Simulation summary

Q: What does r2SCAN give for NbNi14Sn in P4/mmm?
A: The nearest neighbours (Ni–Ni) is 2.44 Å, the nearest neighbours (Nb–Ni) is 2.54 Å and the nearest neighbours (Ni–Sn) is 2.54 Å.

Q: What does r2SCAN give for Mg6RuO8 in Fm-3m, No. 225?
A: The nearest neighbours (Ru–O) is 2.00 Å and the nearest neighbours (Mg–O) is 2.11 Å.

Task: estimate the r2SCAN result for TlV2S4 in Imm2, No. 44.
Answer: nearest neighbours (V–S) 2.36 Å and nearest neighbours (Tl–S) 3.14 Å

Task: estimate the r2SCAN+U result for V3O5F in Pc, No. 7.
Answer: nearest neighbours (V–O) 1.72 Å and nearest neighbours (V–F) 2.07 Å

Task: estimate the r2SCAN result for VGa2Al in I-4m2.
Answer: nearest neighbours (Ga–Al) 2.62 Å and nearest neighbours (V–Ga) 2.62 Å

Task: estimate the r2SCAN+U result for Ag2FeScO4 in P-3m1, No. 164.
Answer: nearest neighbours (Fe–O) 2.06 Å, nearest neighbours (Ag–O) 2.08 Å and nearest neighbours (Sc–O) 2.09 Å

Q: What does r2SCAN+rVV10 give for C26H30O19 in C2?
A: The nearest neighbours (H–O) is 0.97 Å, the nearest neighbours (C–H) is 1.08 Å, the nearest neighbours (C–O) is 1.23 Å and the nearest neighbours (C–C) is 1.39 Å.

Task: estimate the r2SCAN result for FeRu4ZnGa2 in P4/mmm, No. 123.
Answer: nearest neighbours (Fe–Ru) 2.57 Å, nearest neighbours (Ru–Ga) 2.57 Å and nearest neighbours (Ru–Zn) 2.60 Å

Q: What does r2SCAN+U+rVV10 give for TlCoInCl6 in C2, No. 5?
A: The nearest neighbours (Co–Cl) is 2.45 Å, the nearest neighbours (In–Cl) is 2.52 Å and the nearest neighbours (Tl–Cl) is 3.15 Å.

Task: estimate the r2SCAN result for La2O3 in R-3, No. 148.
Answer: nearest neighbours (La–O) 2.37 Å

Task: estimate the r2SCAN result for Ir3Te2Se6 in R-3, No. 148.
Answer: nearest neighbours (Ir–Se) 2.51 Å and nearest neighbours (Ir–Te) 2.61 Å

Q: What does r2SCAN give for CdP4 in P21/c, No. 14?
A: The nearest neighbours (P–P) is 2.18 Å and the nearest neighbours (Cd–P) is 2.65 Å.

Task: estimate the r2SCAN+rVV10 result for BaLaAuSe3 in P21/m, No. 11.
Answer: nearest neighbours (Au–Se) 2.66 Å, nearest neighbours (La–Se) 2.96 Å and nearest neighbours (Ba–Se) 3.29 Å

Task: estimate the r2SCAN result for Sc5TaRu6 in Cmmm, No. 65.
Answer: nearest neighbours (Ta–Ru) 2.69 Å and nearest neighbours (Sc–Ru) 2.73 Å

Q: What does r2SCAN+rVV10 give for C13H16N2O6S in P1, No. 1?
A: The nearest neighbours (H–O) is 1.01 Å, the nearest neighbours (C–H) is 1.08 Å, the nearest neighbours (O–N) is 1.22 Å, the nearest neighbours (C–O) is 1.23 Å, the nearest neighbours (C–C) is 1.39 Å and the nearest neighbours (O–S) is 1.44 Å.

Task: estimate the r2SCAN+rVV10 result for Rb2SnBr6 in I4/m.
Answer: nearest neighbours (Sn–Br) 2.61 Å and nearest neighbours (Rb–Br) 3.64 Å

Q: What does r2SCAN give for LaZn2AlSi in Imm2?
A: The nearest neighbours (Zn–Si) is 2.43 Å, the nearest neighbours (Zn–Al) is 2.53 Å, the nearest neighbours (Zn–Zn) is 2.53 Å and the nearest neighbours (La–Si) is 3.20 Å.

Q: What does r2SCAN give for LiSc2NbN4 in Fmm2, No. 42?
A: The nearest neighbours (Nb–N) is 1.97 Å, the nearest neighbours (Li–N) is 2.18 Å and the nearest neighbours (Sc–N) is 2.19 Å.

Task: estimate the r2SCAN result for YAuIn in P63/mmc, No. 194.
Answer: nearest neighbours (Y–Au) 2.91 Å and nearest neighbours (In–In) 3.11 Å

Task: estimate the r2SCAN result for YRuGe2 in P21/m.
Answer: nearest neighbours (Ru–Ge) 2.35 Å and nearest neighbours (Y–Ge) 2.98 Å

Q: What does r2SCAN+rVV10 give for K2PuSnS4 in P2/m?
A: The nearest neighbours (Pu–S) is 2.70 Å, the nearest neighbours (Sn–S) is 2.84 Å and the nearest neighbours (K–S) is 3.14 Å.

Q: What does r2SCAN+rVV10 give for Ba5SiO4Br6 in C2/c, No. 15?
A: The nearest neighbours (Si–O) is 1.63 Å, the nearest neighbours (Ba–O) is 2.61 Å and the nearest neighbours (Ba–Br) is 3.15 Å.

Task: estimate the r2SCAN result for LaTiO2N in I212121, No. 24.
Answer: nearest neighbours (Ti–N) 1.93 Å, nearest neighbours (Ti–O) 1.99 Å and nearest neighbours (La–O) 2.45 Å

Q: What does r2SCAN give for Fe2Pd3Ag in P4/mmm?
A: The nearest neighbours (Fe–Pd) is 2.63 Å and the nearest neighbours (Ag–Ag) is 2.77 Å.